First-principles data

According to DFT-HSE06, the copper platinum chromium oxide CuPtCrO6 (#163) has a calculated gap of one spin of 4.05 eV.

At the DFT-HSE06 level, Ca3SbO6 (#12) shows a calculated gap of one spin of 5.62 eV.

At the DFT-HSE06 level, the rubidium uranium plutonium selenide Rb2UPuSe6 (#225) shows a calculated gap of one spin of 1.80 eV.

At the DFT-HSE06 level, the thallium manganese vanadium sulfide Tl3Mn3VS8 (#166) shows a calculated gap of one spin of 1.01 eV.

At the DFT-HSE06 level, the cesium copper fluoride CsCu2F4 (#88) shows a calculated gap of one spin of 3.87 eV.

According to DFT-HSE06, AgMnUSe4 (Imma) has a calculated gap of one spin of 2.33 eV.

At the DFT-HSE06 level, the sodium europium sulfide NaEu4S5 (#87) shows a calculated gap of one spin of 3.45 eV.

At the DFT-HSE06 level, the manganese telluride Mn3Te8 (#148) shows a calculated gap of one spin of 1.62 eV.